Calculated properties

We ran r2SCAN+rVV10 on Ba₃(BO₃)As in P6₃/mmc and found that its net spin moment is 0.00 μ_B/atom. We ran r2SCAN on Ba3Ir2O9 in R-3c and found that its net spin moment is 0.00 μ_B/atom. When LiMgGa₁₀O₁₆ in C222₁ is calculated with PBEsol, the net spin moment is 0.00 μ_B/atom. We ran TASK on NaCeSe₂ in R3̄m and found that its net spin moment is 0.25 μ_B/atom. When Mg₅MnSe₆ in C2/m is calculated with r2SCAN, the net spin moment is 0.00 μ_B/atom. We ran r2SCAN on Cu₂NiPS₄ in I4̄ and found that its net spin moment is 0.00 μ_B/atom. We ran r2SCAN+U on Al₄VO₇ in Cmcm and found that its net spin moment is 0.00 μ_B/atom. We ran r2SCAN on MgMnIr₄Ga₂ in P4/mmm and found that its net spin moment is 0.00 μ_B/atom. When NpRu₂Ge₂ in I4/mmm is calculated with HSE06, the net spin moment is 0.78 μ_B/atom. When Sc₄HfN₅ in Immm is calculated with r2SCAN, the net spin moment is 0.00 μ_B/atom. We ran r2SCAN on Sc₅Rh in C2/m and found that its net spin moment is 0.00 μ_B/atom. We ran r2SCAN+rVV10 on dimorphite (As₄S₃) and found that its net spin moment is 0.00 μ_B/atom.